compound, symmetry, theory, result
CsSr(N3)3, C2/c, r2SCAN, elastic constant (C11) 38.2 GPa; elastic constant (C12) 17.4 GPa; elastic constant (C13) 14.6 GPa; elastic constant (C22) 71.7 GPa; elastic constant (C23) 21.1 GPa; elastic constant (C33) 49.0 GPa
Rb6Ge2O7, "P21/c, no. 14", r2SCAN, elastic constant (C46) 1.0 GPa
SmBr3, Cmcm, r2SCAN+rVV10, elastic constant (C44) 7.4 GPa; elastic constant (C55) 26.3 GPa; elastic constant (C66) 11.8 GPa
C18H24CuN2O12, "P-1, no. 2", r2SCAN+rVV10, elastic constant (C24) -1.2 GPa; elastic constant (C25) -1.7 GPa; elastic constant (C26) 12.4 GPa; elastic constant (C34) 1.4 GPa; elastic constant (C35) -1.1 GPa; elastic constant (C36) 9.2 GPa
Ba2Zn2O2TeSe, "P3m1, no. 156", r2SCAN, elastic constant (C11) 90.8 GPa; elastic constant (C12) 45.3 GPa; elastic constant (C13) 29.7 GPa; elastic constant (C33) 75.1 GPa; elastic constant (C44) 24.9 GPa; elastic constant (C14) 1.6 GPa
TaPdB, Cmcm, r2SCAN, elastic constant (C11) 358 GPa; elastic constant (C12) 206 GPa; elastic constant (C13) 223 GPa; elastic constant (C22) 354 GPa; elastic constant (C23) 176 GPa; elastic constant (C33) 407 GPa
Au2GaSb, "R3m, no. 160", r2SCAN, elastic constant (C11) 101 GPa; elastic constant (C12) 78.6 GPa; elastic constant (C13) 79.9 GPa; elastic constant (C33) 131 GPa; elastic constant (C44) 24.2 GPa; elastic constant (C14) -5.3 GPa
C4H11AuBIN2, "P-1, no. 2", r2SCAN+rVV10, elastic constant (C44) 7.8 GPa; elastic constant (C55) 6.5 GPa; elastic constant (C66) 6.0 GPa; elastic constant (C14) -0.6 GPa; elastic constant (C15) -1.3 GPa; elastic constant (C16) -1.4 GPa
MnPt9Ga2, "P4/mmm, no. 123", r2SCAN, elastic constant (C11) 307 GPa; elastic constant (C12) 201 GPa; elastic constant (C13) 196 GPa; elastic constant (C33) 310 GPa; elastic constant (C44) 91.7 GPa; elastic constant (C66) 99.2 GPa
ScRuSi2, "Pnma, no. 62", r2SCAN, elastic constant (C11) 285 GPa; elastic constant (C12) 76.9 GPa; elastic constant (C13) 50.0 GPa; elastic constant (C22) 223 GPa; elastic constant (C23) 94.5 GPa; elastic constant (C33) 282 GPa
Ba2InGe3, "Cm, no. 8", r2SCAN, elastic constant (C44) 22.0 GPa; elastic constant (C55) 23.6 GPa; elastic constant (C66) 44.5 GPa; elastic constant (C15) -0.7 GPa; elastic constant (C25) -1.4 GPa; elastic constant (C35) -7.6 GPa
Ba3SrPt, "C2/m, no. 12", r2SCAN+rVV10, elastic constant (C11) 21.2 GPa; elastic constant (C12) 9.3 GPa; elastic constant (C13) 4.4 GPa; elastic constant (C22) 29.5 GPa; elastic constant (C23) 7.5 GPa; elastic constant (C33) 23.0 GPa